Crystal & Space group & Method & Unit cell volume (12 atoms) [Å³] \\
\hline
Al8Pt3Ni & Pm-3m & r²SCAN+rVV10 & 197.8 \\